First-principles data

Compound	Space group	Case	Functional	Remark	Result	observed
Ge2S6Si	C2/c, #15	-	r²SCAN's bands fitted to HSE06's (with spin-orbit coupling)	-	band gap of the bands used, in HSE06 with spin-orbit coupling 2.88 eV	-
1L WSe2 supported on Ir (111)	-	-	r²SCAN+rVV10	-	unrelaxed work of separation 1.03 J/m²; spacing 2.53 Å; work function of the contact 5.61 eV; change of vacuum level on adding the sheet -1.16 eV	-
AlNbO4 (aluminum orthoniobate)	Pbcn, #60	-	DFT-r2SCAN	-	energy above hull 17 meV/atom; cohesive energy 6.64 eV/atom; density 5.07 g/cm³	-
FeSc2V3	P63/mmc, #194	-	DFT-r2SCAN	-	formation energy 0.15 eV per atom	-
S4SeZn5	I-4m2, #119	Al replacing Zn (AlZn), site 4e, (x, y, z) = (0, 0, 0.4), μ limit with the lowest defect E_form	r²SCAN with HSE06 band edges	-	formation energy with Fermi level in mid gap -0.27 eV	-
Br2Cl5Pu	C2/m, #12	-	r²SCAN+rVV10	-	net magnetic moment 0.00 μB per atom	-
CdSSeZn	P63mc, #186	-	DFT-HSE06	-	onset of strong absorption (10 per μm) 3.786 eV; reflectance at 589 nm 17.77 %; refractive index at 589 nm 2.458; extinction coefficient at 589 nm 0.003; refractive index at 193 nm 2.603; extinction coefficient at 193 nm 1.204	-
F4Tl2V	I4/mmm, #139	+2.4% biaxial strain in (001), no Poisson relaxation	PET-OMat-S (machine-learned potential)	-	lowest optical phonon at the zone centre (negative if imaginary) 15.10 cm⁻¹	-
Ce2K2MnSe6	C2/m, #12	-	r²SCAN+rVV10 shifted to the HSE06 gap	-	computed onset above band gap 0.03 eV; onset of direct absorption at 10 per μm 1.53 eV; direct absorption at 589 nm 7.4 per μm; efficiency of an ideal solar cell 0.5 μm thick by direct absorption 31.7 %	-
NiWO4 (nickel tungsten oxide)	P2/c, #13	temperature: 300 K	r²SCAN+U	-	frequency below which heat is carried (50%) 70 cm-1; frequency below which heat is carried (90%) 227 cm-1	-
NiAs-type ScTe	P63/mmc	+1% biaxial strain in the (11-20) plane	DFT-PBEsol	-	lowest optical phonon at the zone centre (negative if imaginary) 117.0 cm⁻¹	-
cubic AlAs (110) deposited on tetragonal CdSnP2 (110)	-	-	r²SCAN+rVV10	-	work of separation 1.81 J/m²; shortest distance across 2.34 Å; interface dipole 0.0145 eV	-
AlGeKSe3	P21/m, #11	-	r²SCAN+rVV10	-	quadrupole coupling size (Al) 0.985 MHz; highest NQR line (Al) 0.279 MHz; field gradient Vzz (Ge) -7.85 ×10²¹ V/m²; field gradient's asymmetry (Ge) 0.21; quadrupole coupling size (Ge) 37.2 MHz; highest NQR line (Ge) 6.18 MHz	-
Ni4SnY	Cmmm, #65	-	DFT-PBEsol	-	lowest optical phonon at the zone centre (negative if imaginary) 84.68 cm⁻¹	-
3C-gallium monophosphide	-	-	r²SCAN+rVV10	-	density 4.16 g/cm³; energy above competing phases -438 meV/atom; cohesive energy 3.80 eV/atom	density = 4138 kg/m³ (zincblende, 298 K), cohesive energy = 165.6 kcal/mol (298 K)
double perovskite Ba2NbO6Tm	-	-	DFT-r2SCAN	-	formation energy -3.44 eV per atom	-
Sc5Zr5Bi6	Amm2	-	DFT-r2SCAN	metallic, and in good metals electrons carry most of the heat	bulk over shear modulus 2.20; longitudinal sound speed 4.05 km/s; transverse sound speed 2.16 km/s; mean sound speed 2.41 km/s; Debye temperature 248 K; minimum lattice thermal conductivity 0.56 W/(m K)	-
NbRu2Ni	P4/mmm	-	DFT-HSE06	-	computed band gap 0.00 eV	-
Co2In5Sr	Immm, #71	-	DFT-r2SCAN	-	electrons per atom (filled shells, Co 3d) 7.8; band centre from the Fermi level (filled shells, Co 3d) -2.07 eV; electrons per atom (filled shells, In 5s) 1.2; band centre from the Fermi level (filled shells, In 5s) -5.56 eV; electrons per atom (filled shells, In 5p) 2.3; band centre from the Fermi level (filled shells, In 5p) -3.09 eV	-
TaPd7	I4/mmm	-	EAM (force field)	-	bulk modulus 176 GPa	-
Ca2FeIr2	Immm	-	DFT-r2SCAN	-	volume 20.1 Å³ per atom	-
alpha-Cl2Hg3S2	-	-	r²SCAN+rVV10	-	isochoric specific heat at 298 K 0.224 J/(g K)	-
Sr2MgSbAs	Cmc21	holes	r²SCAN + SOC	-	highest power factor over relaxation time (300 K) 5.4 ×10¹⁰ W/(m K² s); highest power factor over relaxation time (600 K) 14 ×10¹⁰ W/(m K² s); highest power factor over relaxation time (900 K) 24 ×10¹⁰ W/(m K² s)	-
Cd2Cu2MgSr	P-3m1, #164	-	r²SCAN+SOC	-	formation energy -0.13 eV per atom	-